Simulation summary

r2SCAN+rVV10 with HSE06 band edges run on Mg₃Te₂Se (Cc, no. 9), Eu replacing Mg (EuMg), 4a site (0, 0.07, 0), most favorable growth conditions for the defect finished: formation energy with Fermi level at valence band top (charge +1) = 0.52 eV, formation energy with Fermi level at valence band top (charge 0) = 1.15 eV, formation energy with Fermi level at valence band top (charge -1) = 4.76 eV
r2SCAN+rVV10 with HSE06 band edges run on indium gallium sulfide InGaS₃ (Cmc2₁, no. 36), F replacing S (FS), 4a site (0, 0.4, 0.69), most favorable growth conditions for the defect finished: formation energy with Fermi level at valence band top (charge +1) = -1.01 eV, formation energy with Fermi level at valence band top (charge -1) = 3.56 eV, formation energy with Fermi level at valence band top (charge -2) = 6.71 eV
r2SCAN with HSE06 band edges run on Ca6GaN5 (P63/mcm), interstitial Ga, in the growth that favours it most (remark: further charges may be stable) finished: formation energy with Fermi level at valence band top (charge +3) = -1.01 eV, formation energy with Fermi level at valence band top (charge +1) = 0.46 eV
r2SCAN+rVV10 with HSE06 band edges run on ordered W₀.₅Mo₀.₅S₂ (Cmm2, no. 35), W vacancy defect (VW), at the chemical potential limit most favorable to the defect finished: formation energy with Fermi level at valence band top (charge -4) = 8.36 eV
r2SCAN+rVV10 with HSE06 band edges run on ordered GaSb₀.₅As₀.₅ (I4̄2d, no. 122), Sb-on-As antisite defect (SbAs), at the chemical potential limit most favorable to the defect finished: formation energy with Fermi level at valence band top (charge 0) = 0.14 eV
r2SCAN with HSE06 band edges run on yttrium aluminum oxide Y₃AlO₆ (Cmc2₁, no. 36), Mg replacing Al (MgAl), at the chemical potential limit most favorable to the defect (remark: further charges may be stable) finished: formation energy with Fermi level at valence band top (charge 0) = 1.73 eV, formation energy with Fermi level at valence band top (charge -1) = 2.83 eV
r2SCAN with HSE06 band edges run on indium tungsten oxide In₆WO₁₂ (R3̄, no. 148), Eu replacing In (EuIn), at the chemical potential limit most favorable to the defect finished: formation energy with Fermi level at valence band top (charge -1) = 4.22 eV
r2SCAN with HSE06 band edges run on Sr₂MgTeO₆ (C2/m, no. 12), Al replacing Mg (AlMg), at the chemical potential limit most favorable to the defect finished: formation energy with Fermi level at valence band top (charge +1) = -2.10 eV, formation energy with Fermi level at valence band top (charge -1) = 6.18 eV
r2SCAN+rVV10 with HSE06 band edges run on C₆H₄Ag₂N₈ (Pna2₁, no. 33), P replacing N (PN), 4a site (0.15, 0.28, 0.47), in equilibrium with the host's decomposition products finished: formation energy with Fermi level at valence band top (charge +2) = 0.45 eV, formation energy with Fermi level at valence band top (charge +1) = 0.39 eV, formation energy with Fermi level at valence band top (charge 0) = 1.16 eV
r2SCAN with HSE06 band edges run on AgGaSiS₄ (I4̄, no. 82), Sr replacing Ag (SrAg), at the chemical potential limit most favorable to the defect (remark: further charges may be stable) finished: formation energy with Fermi level at valence band top (charge +1) = -0.16 eV, formation energy with Fermi level at valence band top (charge -1) = 5.67 eV, formation energy with Fermi level at valence band top (charge -2) = 8.96 eV, formation energy with Fermi level at valence band top (charge -3) = 12.15 eV
r2SCAN+rVV10 with HSE06 band edges run on CaAl2Si2-type BaMg₂As₂, H interstitial defect (Hᵢ), at the chemical potential limit most favorable to the defect finished: formation energy with Fermi level at valence band top (charge +1) = 0.73 eV, formation energy with Fermi level at valence band top (charge -1) = 2.19 eV
r2SCAN with HSE06 band edges run on CaGeO₃ (calcium metagermanate) (P1̄, no. 2), N replacing O (NO), 2i, frac. coords. 0.2 0.98 0.38, growth conditions minimizing the defect's E_form (remark: further charges may be stable) finished: formation energy with Fermi level at valence band top (charge 0) = 2.71 eV, formation energy with Fermi level at valence band top (charge -1) = 5.06 eV
r2SCAN+rVV10 with HSE06 band edges run on CsTbZnSe3 (Cmcm), Tb on Cs's site, in the growth that favours it most (remark: further charges may be stable) finished: formation energy with Fermi level at valence band top (charge +2) = -0.70 eV, formation energy with Fermi level at valence band top (charge +1) = 1.38 eV, formation energy with Fermi level at valence band top (charge 0) = 3.32 eV, formation energy with Fermi level at valence band top (charge -1) = 5.75 eV, formation energy with Fermi level at valence band top (charge -2) = 9.13 eV, formation energy with Fermi level at valence band top (charge -3) = 12.12 eV
r2SCAN+rVV10 with HSE06 band edges run on luzonite-type In₀.₂₅Ga₀.₇₅As, In vacancy defect (VIn), at the chemical potential limit most favorable to the defect (remark: further charges may be stable) finished: formation energy with Fermi level at valence band top (charge +1) = 2.79 eV, formation energy with Fermi level at valence band top (charge 0) = 3.14 eV, formation energy with Fermi level at valence band top (charge -1) = 3.28 eV, formation energy with Fermi level at valence band top (charge -2) = 3.71 eV, formation energy with Fermi level at valence band top (charge -3) = 4.33 eV
r2SCAN with HSE06 band edges run on rubidium thulium oxide RbTmO₂ (R3̄m, no. 166), vanadium replacing Tm, at the chemical potential limit most favorable to the defect finished: formation energy with Fermi level at valence band top (charge +2) = -2.66 eV, formation energy with Fermi level at valence band top (charge +1) = -0.57 eV, formation energy with Fermi level at valence band top (charge 0) = 2.29 eV, formation energy with Fermi level at valence band top (charge -1) = 6.14 eV
r2SCAN+rVV10 with HSE06 band edges run on CaAgSbTe₃ (P2₁/m, no. 11), Sb vacancy defect (VSb), at the chemical potential limit most favorable to the defect (remark: further charges may be stable) finished: formation energy with Fermi level at valence band top (charge +1) = 1.45 eV, formation energy with Fermi level at valence band top (charge -1) = 1.84 eV, formation energy with Fermi level at valence band top (charge -3) = 1.97 eV